First-principles data

MoSeS [P-3m1]; r2SCAN+rVV10; r2SCAN-BTE phonon thermal conductivity at 300 K, maximised over all directions 65.37 W/(m·K)
Ag2CdSnSe4 [I-4], temperature: 300; DFT-r2SCAN; r2SCAN-BTE phonon thermal conductivity at 300 K, maximised over all directions 0.59 W/(m·K); average LTC at 300 K excluding isotope scattering, from r2SCAN Boltzmann transport calculations 0.57 W/(m·K); four-phonon contribution to the total scattering rate of heat-carrying phonons at 300 K (BTE, r2SCAN) 40.6 %; cutoff MFP giving half of the total lattice thermal conductivity at 300 K by the BTE with the r2SCAN meta-GGA 14.9 nm; phononic thermal conductivity κ_ph parallel to the crystallographic a axis at 300 K from the BTE at the r2SCAN level 0.56 W/(m·K); b-axis κ_l at T = 300 K obtained by solving the BTE with the r²SCAN functional 0.56 W/(m·K)